First-principles data

We ran r2SCAN + spin-orbit coupling on rhombohedral Cs$_6$PbF$_8$ (R$\bar{3}$, no. 148) and found that its hole-band spin splitting is 0.00 meV, its valence-band spin-splitting strength α$_v$ is 0.00 eV Å, its conduction-band spin splitting is 0.00 meV and its SOC-induced spin-splitting parameter α (conduction band) is 0.00 eV Å.
We ran r2SCAN + spin-orbit coupling on trigonal Y$_3$Ga$_5$HfO$_{14}$ (P321, no. 150) and found that its hole-band spin splitting is 6 meV and its conduction-band spin splitting is 0.00 meV.
We ran r2SCAN + spin-orbit coupling on triclinic YAgW$_2$O$_8$ (P$\bar{1}$, no. 2) and found that its hole-band spin splitting is 0.00 meV, its valence-band spin-splitting strength α$_v$ is 0.00 eV Å, its conduction-band spin splitting is 0.00 meV and its SOC-induced spin-splitting parameter α (conduction band) is 0.00 eV Å.
We ran r2SCAN + spin-orbit coupling on RbKHg2Br6 (R3) and found that its hole-band spin splitting is 14 meV, its valence-band spin-splitting strength α$_v$ is 0.32 eV Å, its conduction-band spin splitting is 0.00 meV and its SOC-induced spin-splitting parameter α (conduction band) is 0.08 eV Å.